Formula; Symmetry; Functional; Remark; Result
Zn8Ge4Si4SbP15; P1; r²SCANh; -; volume of the unit cell (32 atoms) 634.2 Å³
Sn2CdPbSeS3; No. 8; GGA-PBEsol; -; "unit-cell volume (Z = 2) 384.2 Å³; volume per atom 24.01 Å³"
Al3Ni5; No. 65; GGA-PBEsol; -; cell volume V (Z = 2) 181.0 Å³
PtSrCl6; No. 166; HSE06+D3; doubtful: it relaxed to a cell whose proportions differ from the given one's by over 8%; "cell volume V (hexagonal axes) 675.4 Å³; number of atoms in the cell 24"
Al2GaBAs4; Pmm2; HSEsol; -; unit-cell volume (Z = 1) 159.7 Å³
PbSnNa2I6; No. 83; GGA-PBE; -; "volume of the unit cell 458.7 Å³; number of formula units Z 1"
CuPt2Y; No. 139; GGA-PBEsol; -; volume of the unit cell (8 atoms) 131.9 Å³
NbTaP2; No. 44; LAK; -; "cell volume V 389.2 Å³; number of formula units Z 6"